[r2SCAN+rVV10] NH4N5 (#54): compression modulus = 24 GPa
[r2SCAN+rVV10] GeSiTe3 (#162): compression modulus = 31 GPa
[r2SCAN meta-GGA] barium molybdenum oxide (Ba3Mo2O9) (#167): compression modulus = 77 GPa
[HISS] gallium aluminum nitride (Ga4AlN5) (#82): compression modulus = 219 GPa